{"formula": "PtCuAl4", "sg": "C2/m", "xc": "r2SCAN+D3(BJ)-ATM", "volume of the conventional unit cell (Z = 4) [Å³]": 391.7, "volume per atom [Å³]": 16.32}
{"formula": "AlWSi", "sg": "P3₂12, no. 153", "xc": "r2SCAN", "unit cell volume [Å³]": 127.4, "number of atoms in the cell": 9}
{"formula": "Nb₄Hf", "sg": "C2/m, no. 12", "xc": "PET-OMat-S (machine-learned potential)", "volume of the conventional unit cell [Å³]": 190.1, "number of formula units Z": 2, "volume per atom [Å³]": 19.01}
{"formula": "MgAg₂O₂", "sg": "P4₁2₁2, no. 92", "xc": "HSE06", "unit-cell volume [Å³]": 288.2, "number of atoms in the cell": 20}
{"formula": "GaTi₄C₂S", "sg": "P6̄m2, no. 187", "xc": "PBEsol", "unit-cell volume [Å³]": 101.9, "number of atoms in the cell": 8}
{"formula": "Cd₂SeS", "sg": "Pmn2₁, no. 31", "xc": "Stillinger-Weber (force field)", "unit cell volume [Å³]": 209.8, "number of formula units Z": 2}
{"formula": "In₂IrSc₃", "sg": "Cmmm, no. 65", "xc": "r2SCAN", "cell volume V [Å³]": 488.6, "number of atoms in the cell": 24}
{"formula": "ZnNa₂Br₄", "sg": "Pmn2₁, no. 31", "xc": "r2SCAN+rVV10", "conventional cell volume (14 atoms) [Å³]": 402.4}
{"formula": "GeSiO₄", "sg": "Cmmm, no. 65", "xc": "rigid-ion Morse (force field)", "unit-cell volume (12 atoms) [Å³]": 106.4}
{"formula": "Sn₂BiLiO₆", "sg": "P4/mmm, no. 123", "xc": "PBE", "remark": "doubtful", "unit cell volume [Å³]": 134.5, "number of formula units Z": 1}
{"formula": "CdLaSi", "sg": "I4₁md, no. 109", "xc": "PBEsol", "cell volume (Z = 4) [Å³]": 291.8, "volume per atom [Å³]": 24.31}
{"formula": "HfIn2Zn", "sg": "I-4m2", "xc": "HSE06", "volume of the conventional unit cell [Å³]": 165.3, "number of atoms in the cell": 8}